Calculated properties

compound	symmetry	method	result
titanium chromium selenide TiCrSe2	P-3m1	DFT (PBE)	cell volume V (Z = 1) 72.76 Å³
scandium aluminum tantalum oxide ScAlTa2O8	Cmmm	hybrid DFT (HSE06)	unit cell volume 265.7 Å³; number of formula units Z 2